First-principles data

Compound  Symmetry  Method  Remark  Result
copper beryllium gallium telluride CuBe2GaTe4  #82  r2SCAN meta-GGA  -  total magnetic moment per formula unit 0.00 μB
La6Ir3Ag  Cm  r2SCAN meta-GGA  -  magnetic moment 0.00 μB/formula unit
potassium palladium scandium telluride K5Pd7Sc5Te19  #156  DFT (PBEsol)  -  total spin moment per formula unit 0.00 μB
LuCdCCl  #164  r2SCAN+rVV10  -  total magnetic moment 0.00 μB/formula unit
cesium cadmium oxide Cs2Cd2O3  #11  r2SCAN meta-GGA  -  magnetic moment 0.00 μB per formula unit
Co-Ni-Cu compound Co2Ni2Cu  #164  DFT (PBEsol)  other calculations of this phase find no net moment  magnetic moment 4.28 μB/formula unit
iron beryllium phosphide Fe4BeP  #164  r2SCAN meta-GGA  -  magnetic moment per formula unit 9.92 μB
chromium manganese phosphide CrMnP8  #1  r2SCAN+rVV10  -  magnetic moment 1.0 μB/formula unit
Hf2SnN4  Fd-3m  HSE06 hybrid DFT  -  net moment per formula unit 0.00 μB
Bi4Ge3Se6S6  #161  r2SCAN meta-GGA  -  magnetic moment 0.00 μB per formula unit
strontium nitride SrN  #64  r2SCAN meta-GGA  -  total magnetic moment per formula unit 0.00 μB
C10H10FeN4O10  P-1  rVV10  -  magnetic moment per formula unit 4.00 μB